r2SCAN+rVV10 run on SnCs2OS2 (C2/m, monoclinic) finished: average electron effective mass = 0.47 m₀
r2SCAN+rVV10 run on PdPbCsCl6 (C2, monoclinic) finished: average electron effective mass = 14.00 m₀
r2SCAN+rVV10 run on Ca5SrSb4 (C2/m, monoclinic) finished: average electron effective mass = 0.63 m₀
SCAN run on paraelectric Ta2Bi2PbO9 finished: average electron effective mass = 0.46 m₀
r2SCAN meta-GGA run on sodium hydrogen selenide (P21/m, monoclinic) finished: average electron effective mass = 0.30 m₀
r2SCAN+U run on rutile vanadium dioxide (P42/mnm, tetragonal) finished: average electron effective mass = 1.20 m₀
DFT (PBEsol) run on RhLiSe2 (R-3m, rhombohedral) (remark: doubtful) finished: average electron effective mass = 0.31 m₀
r2SCAN+rVV10, without spin-orbit coupling, over all directions run on olivine-type Cd2GeO4 (Pnma) finished: average electron effective mass = 0.26 m₀; vs observed: Cd2GeO4 (amorphous): electron mass = 0.33 m_e
r2SCAN+rVV10 run on selenium (C2/m, monoclinic) finished: average electron effective mass = 0.30 m₀
r2SCAN+rVV10 run on AgCuHgSiTe4 (I-4) (remark: doubtful: the gap is so narrow that the bands may be inverted) finished: average electron effective mass = 0.04 m₀
r2SCAN+rVV10 run on Cs5Au2OI (Immm) finished: average electron effective mass = 1.10 m₀
r2SCAN+D3(BJ) run on C5H4N2O3S2 (P-1) finished: average electron effective mass = 2.32 m₀